crystal & symmetry & method & result \\
\hline
Li₃Nd₂YSe₆ & C2/m & r²SCAN & hole effective mass mh* normal to the (001) plane 0.34 m_0; b-axis hole effective mass 1.9 m_0; mh* along a 1.9 m_0 \\
ordered BaMgGe₀.₅Si₀.₅ & P6̄m2 & r²SCAN & basal-plane hole effective mass 0.23 m_0; c-axis hole effective mass 0.66 m_0 \\
BaBe₂(BO₃)₂ & Fddd & r²SCAN & c-axis hole effective mass 1.6 m_0; b-axis hole effective mass 2.4 m_0; mh* along a 5.0 m_0 \\
Tm(SeO₃)F & P2₁/c & r²SCAN & mh* (12° from c*) 1.4 m_0; b-axis hole effective mass 6.9 m_0; hole effective mass at 12° from the a axis 10 m_0 \\
Tl₂MoF₆ & P3̄m1 & r²SCAN+U & basal-plane hole effective mass 7.9 m_0; c-axis hole effective mass 21 m_0 \\
K₄VS₄ & P4₂/nmc & r²SCAN+rVV10 & basal-plane hole effective mass 12 m_0; c-axis hole effective mass 11 m_0 \\
C16H8Br2F4N2 & P-1 & r²SCAN+rVV10 & hole effective mass mh* at 16° from [001] 2.3 m_0; hole effective mass at 10° from the a axis 3.4 m_0; hole effective mass mh* at 4° from the b* axis 17 m_0 \\
Cs2UMo3O12 & P2/c & r²SCAN+U & b-axis hole effective mass 0.89 m_0; hole effective mass mh* at 18° from the (100) normal 1.0 m_0 \\
Mg₂CdO₃ & Cc & r²SCAN & mh* (10° from c*) 2.3 m_0; hole effective mass at 10° from the a axis 8.0 m_0; b-axis hole effective mass 24 m_0 \\
C₇H₈N₂O₈ & P1̄ & r²SCAN+rVV10 & mh* (11° from b) 5.2 m_0; hole effective mass mh* at 16° to the [101̄] axis 12 m_0; hole effective mass mh* at 34° to the [111] axis 48 m_0 \\
CuAuSeS₃ & P2₁/m & r²SCAN & hole effective mass mh* at 6° to the [101̄] axis 0.60 m_0; b-axis hole effective mass 0.94 m_0; hole effective mass mh* at 24° to the [101] axis 1.1 m_0 \\
Li₄CrPaO₆ & C2 & r²SCAN+U & hole effective mass mh* at 15° from [001] 9.6 m_0; b-axis hole effective mass 14 m_0; hole effective mass mh* at 15° from the (100) normal 39 m_0 \\
barium manganese arsenide & I4/mmm & r²SCAN & basal-plane hole effective mass 1.9 m_0; c-axis hole effective mass 0.48 m_0 \\
ScTeCl & Pmmn & r²SCAN+rVV10 & mh* along a 0.18 m_0; b-axis hole effective mass 0.41 m_0; c-axis hole effective mass 14 m_0 \\
Cu₅(NH₃)₄(CN)₆ & P2₁/c & r²SCAN+rVV10 & hole effective mass mh* at 23° from the (100) normal 1.8 m_0; b-axis hole effective mass 3.0 m_0; hole effective mass mh* at 2° to the [101̄] axis 26 m_0 \\
C₆H₁₂N₂O₈S₃Zn & P2₁ & r²SCAN+rVV10 & hole effective mass at 3° from the a axis 2.5 m_0; mh* (3° from c*) 8.3 m_0; b-axis hole effective mass 25 m_0 \\
Ca₂CrN₃ & P1̄ & r²SCAN & mh* (45° from c*) 1.9 m_0; hole effective mass mh* at 24° from the (100) normal 4.0 m_0; hole effective mass mh* at 23° from [001] 4.1 m_0 \\
AgSnBr₃ & P2₁/m & r²SCAN+rVV10 & b-axis hole effective mass 1.2 m_0; hole effective mass mh* at 19° from the (100) normal 2.2 m_0; hole effective mass mh* at 19° from [001] 3.8 m_0 \\
LaU₂O₆ & P2₁ & r²SCAN+U & b-axis hole effective mass 3.5 m_0; hole effective mass at 9° from the a axis 39 m_0 \\
Rb₃La₂SmS₆ & C2/m & r²SCAN+rVV10 & mh* along a 0.97 m_0; b-axis hole effective mass 0.98 m_0; hole effective mass mh* normal to the (001) plane 4.1 m_0 \\
Na3Sr2YbSb2As & Amm2 & r²SCAN+rVV10 & mh* along a 25 m_0 \\
CsTlSiSe₃ & P1̄ & r²SCAN+rVV10 & hole effective mass at 10° from the a axis 0.98 m_0; mh* (13° from c*) 1.9 m_0; hole mass mh along the reciprocal axis b* 2.8 m_0 \\
LiLa₄AgO₈ & Cmmm & r²SCAN & mh* along a 1.9 m_0; c-axis hole effective mass 2.0 m_0; b-axis hole effective mass 3.1 m_0 \\
Tb(SeO₃)Cl & Pnma & r²SCAN & mh* along a 2.9 m_0; c-axis hole effective mass 4.7 m_0; b-axis hole effective mass 8.6 m_0 \\
CsSn₂(AsO₄)₃ & R3̄c & r²SCAN & basal-plane hole effective mass 12 m_0; c-axis hole effective mass 21 m_0 \\
ordered RbI₀.₂Cl₀.₈ & C2/m & r²SCAN+rVV10 & b-axis hole effective mass 0.79 m_0 \\
TlPrTe2 & R-3m & r²SCAN+rVV10 & basal-plane hole effective mass 0.24 m_0; c-axis hole effective mass 0.20 m_0 \\
CaBiTaO₆ & P3̄1c & r²SCAN & basal-plane hole effective mass 7.4 m_0; c-axis hole effective mass 3.1 m_0 \\
Tl₅NpO₆ & C2/m & r²SCAN & mh* (13° from c*) 1.0 m_0; b-axis hole effective mass 1.2 m_0; hole effective mass at 13° from the a axis 1.8 m_0 \\
Ba₃GdTiS₆ & R3̄c & r²SCAN+rVV10 & c-axis hole effective mass 1.2 m_0 \\
La5V2O12 & C2 & r²SCAN+U & b-axis hole effective mass 3.5 m_0; c-axis hole effective mass 4.4 m_0 \\
CsKPtH2 & R3m & r²SCAN+rVV10 & basal-plane hole effective mass 33 m_0 \\